Simulation summary

At the r²SCAN+rVV10 level, monoclinic Cs2UO2Se2 (C2/m, No. 12) shows a unit cell volume of 407.5 Å³, a number of formula units Z of 2 and a volume per atom of 29.11 Å³.